| Crystal | Space group | System | Method | PBEsol rms displacement of Ni along one axis at 298 K [Å] |
|---|---|---|---|---|
| CeNiIn | P-62m, no. 189 | element: Ni | PBEsol, harmonic | 0.104 |